r2SCAN predicts that Am2O5S2Ti2 [#139] has an Am 6d projected DOS at the Fermi level (states/eV per Am atom) of 0.016, an Am 5f projected DOS at the Fermi level (states/eV per Am atom) of 0.21, a Ti 3d projected DOS at the Fermi level (states/eV per Ti atom) of 0.014, an O 2p projected DOS at the Fermi level (states/eV per O atom) of 0.002 and a S 3p projected DOS at the Fermi level (states/eV per S atom) of 0.067. r2SCAN gives the niobium cobalt germanide Nb4CoGe [#124] a Nb 4d projected DOS at the Fermi level (states/eV per Nb atom) of 0.90, a Co 3d projected DOS at the Fermi level (states/eV per Co atom) of 0.64, a Ge 4s projected DOS at the Fermi level (states/eV per Ge atom) of 0.019 and a Ge 4p projected DOS at the Fermi level (states/eV per Ge atom) of 0.12. r²SCAN+rVV10 predicts that LaAuBi intermetallic [#166] has a La 5d projected DOS at the Fermi level (states/eV per La atom) of 0.37, a La 4f projected DOS at the Fermi level (states/eV per La atom) of 0.063, an Au 5d projected DOS at the Fermi level (states/eV per Au atom) of 0.027, a Bi 6s projected DOS at the Fermi level (states/eV per Bi atom) of 0.012 and a Bi 6p projected DOS at the Fermi level (states/eV per Bi atom) of 0.18. r2SCAN gives RuPd4Al5 [P4/mmm] a Ru 4d projected DOS at the Fermi level (states/eV per Ru atom) of 0.29, a Pd 4d projected DOS at the Fermi level (states/eV per Pd atom) of 0.18 and an Al 3p projected DOS at the Fermi level (states/eV per Al atom) of 0.22. r2SCAN gives MgPd3Au2 intermetallic [#65] a Pd 4d projected DOS at the Fermi level (states/eV per Pd atom) of 0.34 and an Au 5d projected DOS at the Fermi level (states/eV per Au atom) of 0.098. r2SCAN gives Sr2Au3In2 intermetallic [#63] a Sr 4d projected DOS at the Fermi level (states/eV per Sr atom) of 0.43, an Au 5d projected DOS at the Fermi level (states/eV per Au atom) of 0.061, an In 5s projected DOS at the Fermi level (states/eV per In atom) of 0.066 and an In 5p projected DOS at the Fermi level (states/eV per In atom) of 0.50. r2SCAN predicts that the barium bismuth oxide Ba3BiO6 [#148] has a Ba 5d projected DOS at the Fermi level (states/eV per Ba atom) of 0.057, a Bi 6s projected DOS at the Fermi level (states/eV per Bi atom) of 0.002, a Bi 6p projected DOS at the Fermi level (states/eV per Bi atom) of 0.005 and an O 2p projected DOS at the Fermi level (states/eV per O atom) of 0.99. r2SCAN predicts that the lanthanum gallium silicide La6GaSi2 [#71] has a La 5d projected DOS at the Fermi level (states/eV per La atom) of 0.93, a La 4f projected DOS at the Fermi level (states/eV per La atom) of 0.081, a Ga 4s projected DOS at the Fermi level (states/eV per Ga atom) of 0.032, a Ga 4p projected DOS at the Fermi level (states/eV per Ga atom) of 0.23 and a Si 3p projected DOS at the Fermi level (states/eV per Si atom) of 0.14. r2SCAN predicts that the magnesium titanium sulfide MgTi4S8 [#166] has a Ti 3d projected DOS at the Fermi level (states/eV per Ti atom) of 1.08 and a S 3p projected DOS at the Fermi level (states/eV per S atom) of 0.095. r2SCAN gives ScTiCuGa intermetallic [#216] a Sc 3d projected DOS at the Fermi level (states/eV per Sc atom) of 0.33, a Ti 3d projected DOS at the Fermi level (states/eV per Ti atom) of 0.51, a Cu 3d projected DOS at the Fermi level (states/eV per Cu atom) of 0.073, a Ga 4s projected DOS at the Fermi level (states/eV per Ga atom) of 0.003 and a Ga 4p projected DOS at the Fermi level (states/eV per Ga atom) of 0.17. r2SCAN predicts that Y5IrPd2 intermetallic [#55] has an Y 4d projected DOS at the Fermi level (states/eV per Y atom) of 0.84, an Ir 5d projected DOS at the Fermi level (states/eV per Ir atom) of 0.089 and a Pd 4d projected DOS at the Fermi level (states/eV per Pd atom) of 0.12. r2SCAN predicts that PtCu4Ag [P-1] has a Pt 5d projected DOS at the Fermi level (states/eV per Pt atom) of 0.33, a Cu 3d projected DOS at the Fermi level (states/eV per Cu atom) of 0.13 and an Ag 4d projected DOS at the Fermi level (states/eV per Ag atom) of 0.058.